NaTa3BS4 [Pm]; r2SCAN; net moment: 0.00 μB/formula unit
NiMn$_2$MoO$_6$ [R3]; r²SCAN+U (remark: the magnetic order is undecided); net moment: 8.0 μB/formula unit
MgInAlO$_4$ [P4$_1$22]; r2SCAN; net moment: 0.00 μB/formula unit
M-Nb$_2$O$_5$; r2SCAN; net moment: 0.00 μB/formula unit
Ag2HgSnTe4 [I-4]; r²SCAN+rVV10; net moment: 0.00 μB/formula unit
Bi2PdHfO6 [Ima2]; r²SCAN+rVV10; net moment: 0.00 μB/formula unit
Cd$_2$AuAlTe$_4$ [I$\bar{4}$2m]; r²SCAN+rVV10; net moment: 0.00 μB/formula unit
HfIr$_3$B$_2$ [P6/mmm]; PBE; net moment: 0.00 μB/formula unit